* Ca3LaAl8 (P3m1): r2SCAN Ca-3d N(EF) per eV per Ca atom 0.44, La-5d N(EF) per eV per La atom 0.80, La-4f N(EF) per eV per La atom 0.087, Al-3p N(EF) per eV per Al atom 0.33
* WMo3 (C2/m, no. 12): r2SCAN shear modulus 136 GPa, elastic modulus 351 GPa, negative ratio of transverse to axial strain 0.29, crystal density 12.5 g/cc, K 285 GPa, universal anisotropic index 0.17
* TaNbW10 (P-1, no. 2): PBEsol lowest ω_opt(Γ) (< 0 if imaginary) 134.4 cm-1
* monoclinic ZrO2 (P21/c), Al on Zr's site next to Ca on Zr's site: HSE06 (remark: the host may rearrange around Al_Zr–Ca_Zr(+1); a lower state of Al_Zr–Ca_Zr(+1) may be missing) total magnetic moment in charge state +1 2 μ_B
* Cu3Mg2SbO6 (R-3c), at 300 K: r2SCAN frequency below which phonons contribute 50% of κL in 100 nm grains 117 cm-1, frequency below which phonons contribute 90% of κL in 100 nm grains 290 cm-1
* YBiTe3 (R3m, no. 160): r2SCAN+rVV10 electron effective mass mn* (density of states) 1.6 m₀, effective density of states at the conduction band edge at 300 K 5.3e+19 per cm³, energy of the next conduction band above the lowest one 0.18 eV, effective hole mass 0.62 m₀, valence band DOS mass 0.82 m₀, VB effective density of states at 300 K 1.9e+19 per cm³
* RbSrCl2Br (P4/mbm), (101) surface, 9.4 Å film: r2SCAN surface electron affinity (EA) 1.92 eV
* Mg4Se3S (R3m, no. 160), hole transport: HSE06 with spin–orbit coupling peak thermoelectric power factor per relaxation time at 300 K for a thermopower magnitude of 100 μV/K or more 3.2 ×10¹⁰ W/(m K² s)
* Ti8NiPd3 (P4/mmm): r2SCAN principal EFG component Vzz at the Ni site -2.48 ×10²¹ V/m², electric field gradient asymmetry η at the nickel nucleus 0.00, Ni quadrupolar coupling magnitude 9.70 MHz, Ni NQR frequency ν_NQR (highest line) 4.85 MHz
* Mn2CrTaO6 (R3, no. 146): r2SCAN+U and HSE06 elastic tensor component C15 -4.4 GPa
* TlSrPS4 (Pnma): r2SCAN+rVV10 rms atomic displacement of thallium per Cartesian direction at 0 K 0.048 angstrom, rms atomic displacement of strontium per Cartesian direction at 0 K 0.049 angstrom, rms atomic displacement of phosphorus per Cartesian direction at 0 K 0.049 angstrom, rms atomic displacement of sulfur per Cartesian direction at 0 K 0.060 angstrom
* La5Al4Br4 (I4/mcm, no. 140): r2SCAN+rVV10 unscreened free-carrier plasma energy ħω_p 1.73 eV, lowest bare plasma energy over all polarisations 1.49 eV, position of the lowest plasmon resonance 11.21 eV, percentage of solar radiation absorbed by an opaque slab 53 %, VLT (10 nm film) 33 %, width of the photon-energy range with hyperbolic dispersion 0.00 eV
* HgCd2S2Se (P3m1, no. 156): Stillinger-Weber (force field) Voigt–Reuss–Hill shear modulus 32.11 GPa, Young's modulus (Voigt–Reuss–Hill average) 81.46 GPa, C11 104.0 GPa, C12 36.20 GPa, C13 34.40 GPa, C33 109.7 GPa
* interface of AlAsSb (62.5% Sb) with GaAsSb (81.25% Sb) on InAs0.8125P0.1875(110): HSE06 with spin–orbit coupling band offset CBM(GaAs0.1875Sb0.8125) − CBM(AlAs0.375Sb0.625) -0.463 eV, band offset VBM(AlAs0.375Sb0.625) − VBM(GaAs0.1875Sb0.8125) -0.553 eV, theoretical band gap Eg of AlAs0.375Sb0.625 1.498 eV, theoretical band gap Eg of GaAs0.1875Sb0.8125 0.482 eV
* Sc2IrZn (Fm-3m): r2SCAN reflectivity (450 nm) 37 %, reflectivity (550 nm) 32 %, reflectivity (633 nm) 40 %, reflectivity (650 nm) 41 %
* WMoSe4 (P-6m2, no. 187), tungsten vacancy: r2SCAN+rVV10 with HSE06 band edges (remark: further charges may be stable) unpaired-electron count n_unp at a net charge of +1 3
* HgAsP (R3m, no. 160), electron transport: r2SCAN with spin–orbit coupling (remark: The undoped crystal's own electrons and holes change the coefficient by 10 μV/K or more up to 10¹⁸ per cm³ at 600 K and up to 10¹⁹ at 900 K, and the second set's often at heavier doping and lower temperature too. Those values hang on the gap, and on giving electrons and holes the same relaxation time. r2SCAN usually makes a gap too narrow. HSE06 gives these bands a gap of 0.70 eV) S at carrier concentration 1e+18 cm⁻³ and T = 300 K -461 μV K⁻¹, S at carrier concentration 1e+19 cm⁻³ and T = 300 K -272 μV K⁻¹, S at carrier concentration 1e+20 cm⁻³ and T = 300 K -118 μV K⁻¹, S at carrier concentration 1e+21 cm⁻³ and T = 300 K -38 μV K⁻¹
* In2PAs (Pmn21, no. 31): r2SCAN+SOC (remark: doubtful: it includes the strain energy of another functional's geometry) E_form -0.38 eV atom⁻¹
* C20H32O6 (C2, no. 5): HSE06 theoretical smallest direct gap 5.59 eV, theoretical band gap with SOC 5.52 eV
* KAg2PCl6 (R3, no. 146), (0001) plane strained biaxially by +3%, remaining dimensions unchanged: vdW-DF2 effective mass of electrons 0.81 m₀
* Y2Pd4In3 (Cmce, no. 64): r2SCAN unscreened free-carrier plasma energy ħω_p 3.88 eV, lowest bare plasma energy over all polarisations 3.70 eV, position of the lowest plasmon resonance 11.72 eV, −ε1/ε2 at 633 nm 0.49, percentage of solar radiation absorbed by an opaque slab 37 %, VLT (10 nm film) 36 %
* Rb2MnBr4 (I4/mmm, no. 139): r2SCAN+U+rVV10 mass-specific isochoric heat capacity at 298 K 0.314 J/g·K
* C (Fd-3m), interstitial N: HSE06 ZPL position for hole capture by a center of charge -1 4.00 eV, E_rel (h⁺ capture at q = -1) 0.07 eV, emission peak energy for radiative hole capture in charge state -1 3.94 eV, spectral width of the emission at T = 300 K (h⁺ capture, initial q = -1) 0.14 eV
* Cr3Si-type Nb3Si: r2SCAN Nb-4d N(EF) per eV per Nb atom 1.44, Si-3p N(EF) per eV per Si atom 0.34
* CaLaNi2 (Amm2, no. 38): r2SCAN elastic tensor component C11 76.4 GPa, elastic tensor component C12 38.2 GPa, elastic tensor component C13 35.1 GPa, elastic tensor component C22 71.5 GPa, elastic tensor component C23 32.9 GPa, elastic tensor component C33 51.9 GPa
* Tm2ReC2 (Pnma, no. 62): r2SCAN ε2^inter(0.5 eV) 23, ε2^inter(0.75 eV) 18, ε2^inter(1 eV) 15, ε2^inter(1.25 eV) 14, ε2^inter(1.5 eV) 18, ε2^inter(2 eV) 14
* C18H13Cl2NO2 (P-1, no. 2): r2SCAN+rVV10 convex hull distance ΔE_hull 253 meV per atom, energy of cohesion 5.19 eV atom⁻¹, crystal density 1.53 g/cc
* RuRhPt2 (P4mm): r2SCAN reflectivity (450 nm) 75 %, reflectivity (550 nm) 78 %, reflectivity (633 nm) 80 %, reflectivity (650 nm) 80 %
* Ti4V2Mo (R-3m): r2SCAN E_form -0.02 eV atom⁻¹
* rock salt indium nitride: TASK theoretical band gap 0.85 eV; vs lab value: InN (wurtzite, P63mc): band gap = 0.69 eV (298 K)
* α-silicon nitride, substitutional calcium impurity at the silicon site, 6c site (0.08, 0.51, 0): HSE06 zero-phonon line for electron capture in charge state -1 3.38 eV, reorganisation energy λ for electron capture by a centre of charge -1 0.98 eV, mean phonon energy ħω for electron capture at q = -1 91 meV, Huang–Rhys factor S (lower bound, electron capture, q = -1) 10.7, classical ΔEb for nonradiative electron capture at charge -1 1.48 eV, vertical emission energy for radiative electron capture by the -1 state 2.41 eV
* In2O3 (indium(III) oxide) (Ia-3, no. 206), vacancy-assisted diffusion of substitutional zirconium on indium sites, bixbyite, -2 charge state: HSE06 E_mig for 3D diffusion 2.88 eV, highest saddle-point energy for solute jumps 2.88 eV